Simulation summary

crystal  symmetry  functional  energy above the ground-state hull [meV atom⁻¹]  E<sub>coh</sub> [eV/atom]  DOS(E<sub>F</sub>) [per eV per atom]  band value of the electronic specific heat coefficient [mJ/(mol K²)]  calculated density [g cm⁻³]  DFT+SOC formation energy [eV/atom]
V<sub>7</sub>W intermetallic  R-3m  r2SCAN  9  5.11  1.18  22.32  8.19  -0.018
ThK₃F₈  Pm3̄m  r2SCAN  69  4.66  0.86  24.4  3.84  -3.364